First-principles data

Within r2SCAN+rVV10, Cr2PSe6 (P-31m) is found to have a states at the Fermi level per eV per atom of its element (Cr 3d) of 0.32, a states at the Fermi level per eV per atom of its element (P 3p) of 0.074 and a states at the Fermi level per eV per atom of its element (Se 4p) of 0.49.